Calculated properties

PET-OMat-S (machine-learned potential) predicts that Ga7AlN8 (gallium aluminum nitride) in P3m1 has a unit cell volume of 185.8 Å³ and a number of atoms in the cell of 16. DFT-PBEsol predicts that MoP (molybdenum phosphide) in P63/mmc has a unit cell volume of 113.1 Å³ and a number of formula units Z of 4.